1. ZnTe6O13 in R-3, absolute temperature 300 K: DFT (r2SCAN) cutoff frequency for 50% of the phonon heat transport in 100 nm grains 35 cm-1, cutoff frequency for 90% of the phonon heat transport in 100 nm grains 251 cm-1
2. LuScHf2Ge8 in Cm: optB88-vdW cell volume per atom 19.2 Å3/atom
3. PtSiSb2 in Pbcn: r²SCAN+rVV10 ρ 8.87 g/cm³, energy above the convex hull of competing phases 46 meV per atom, energy of cohesion 4.48 eV/atom, Fermi-level density of states 0.11 per eV per atom
4. Zr-Ir-Cu compound Zr6Ir5Cu in Immm: DFT (r2SCAN) NN Zr–Ir separation 2.82 angstrom, NN Zr–Cu separation 2.83 angstrom